First-principles data

hexagonal Zr6CrSn2 (space group P-62m, hexagonal) was studied in r2SCAN, where its magnetic moment equals 0.00 μB per formula unit. Within r2SCAN, monoclinic Fe2TeS3 (space group Pm, monoclinic) is found to have a magnetic moment of 0.2 μB per formula unit.